Simulation summary

According to r²SCAN, glassy Hf22W8.5O69.5 (remark: a learned potential made the glass) has an ε(0) of 15.692.